DFT results

Calculations on Pt<sub>7</sub>RuV<sub>4</sub> [Cmm2, no. 35] with DFT-LDA yield a total magnetization of 0.00 μB per formula unit. With PBEsol+SOC, we obtain for SnPu [Fm-3m, no. 225] (remark: not the ground state) a magnetic moment of 4.66 μB/formula unit. Calculations on Ti<sub>2</sub>Si<sub>2</sub>O<sub>7</sub> [C2/m, no. 12] with r²SCAN+U yield a net magnetic moment of 0.00 μB per formula unit. Calculations on red ZnP<sub>2</sub> with HSE yield a magnetic moment per formula unit of 0.00 μB.